DFT-PBEsol run on Li₂SiF₆ (lithium fluorosilicate) (space group P321, trigonal) finished: static εr = 6.9
DFT-r2SCAN run on SrSO₄ (strontium sulfate) (space group P2₁/c, monoclinic) finished: C44 = 28.9 GPa, C55 = 25.2 GPa, C66 = 30.4 GPa, C15 = -1.2 GPa, C25 = -7.9 GPa, C35 = -10.7 GPa
r2SCAN with HSE06 band edges run on AlGaAs₂(110)/Nb₃Ga interface (remark: this method failed its lab check) finished: ΦBn = 0.55 eV, ΦBp = 1.19 eV
DFT-HSE06 run on Rb2Mg2TeO6 (space group C2/m) finished: computed E_gap = 4.81 eV
r2SCAN+U run on GaV₂O₅ (space group C2/c, monoclinic) finished: AFM ordering temperature (TN) = 83 K, T_MFA = 176 K, paramagnetic Curie temperature θp = 54 K, bandwidth of the spin-wave dispersion = 119 meV, largest spin-wave velocity = 7.0 km/s, slowest magnon speed = 3.5 km/s
DFT-r2SCAN run on Ac₄RhIr₂ (space group C2/m, monoclinic) finished: number of electrons in occupied 5d states per Ir atom = 8.0, occupied Ir 5d band centre relative to EF = -2.49 eV
r2SCAN with HSE06 band edges run on NaHf2(AsO4)3 (space group R-3c), Pr on Na's site, in the growth that favours it most finished: formation energy at the VBM for charge state +2 = -4.23 eV, formation energy at the VBM for charge state +1 = -0.06 eV, formation energy at the VBM for charge state 0 = 2.76 eV, formation energy at the VBM for charge state -1 = 7.63 eV, formation energy at the VBM for charge state -2 = 10.95 eV
r2SCAN+rVV10 run on (101̄)-oriented YSb₃Te₆ surface (space group P2₁/m, monoclinic) finished: surface energy σ = 0.24 J/m^2
DFT-r2SCAN run on Sc₆P₂S (space group P2₁/c, monoclinic) finished: intraband plasma frequency = 1.69 eV, r.m.s. Fermi speed = 1.57 ×10⁵ m/s, ρ0 × λ = 29.7 ×10⁻¹⁶ Ω m², min. plasma freq. = 1.61 eV, largest intraband plasma frequency = 1.78 eV, resistivity–mean free path product along the best axis = 25.7 ×10⁻¹⁶ Ω m²
DFT-r2SCAN run on Ti₂CuSi₂ (space group C2/m, monoclinic) finished: reflectance at a wavelength of 450 nm = 46 %, reflectance at a wavelength of 550 nm = 48 %, reflectance at a wavelength of 633 nm = 50 %, reflectance at a wavelength of 650 nm = 50 %
DFT-r2SCAN run on TlTi₂(PO₄)₃ (space group R3̄c, rhombohedral), at 300 K finished: κL,c = 2.3 W/m·K
r2SCAN + SOC run on HfCo₄Ge₂ (space group P4₂/mnm, tetragonal) finished: μ₀M_spin = 0.79 T
r2SCAN+rVV10 run on (001)-oriented Cs₂P₃ surface (space group Fmmm, orthorhombic), half a plane of Cs termination above P (remark: The ionisation energy lies outside the usual range, so it may be wrong) finished: isotropic part of the surface stress tensor (positive for tension) = 0.0 N/m
DFT-r2SCAN run on Ba2Cu7(AsO4)6 (space group P-1) finished: first-neighbor distance r(As–O) = 1.66 angstrom, first-neighbor distance r(Cu–O) = 1.89 angstrom, first-neighbor distance r(Ba–O) = 2.62 angstrom
r2SCAN+rVV10 run on Ca4BiSbO (space group I4/mmm), random alloy finished: cell volume per atom = 25.7 Å3/atom
PBEsol+SOC run on Ag2FeCuP2O8 (space group P-4), +3% uniaxial strain along [001] finished: net spin moment = 0.36 μ_B/atom